Simulation summary

| formula | symmetry | system | theory | work function [eV] |
|---|---|---|---|---|
| YPd6Zn5 | - | thin (010)-oriented layer, ~12 Å thick ({110} of the parent tetragonal lattice), outermost Pd replaced by Ni | DFT-PBEsol | 4.47 |
| Hf3InN(111) surface | Pm-3m | - | DFT-r2SCAN | 4.47 |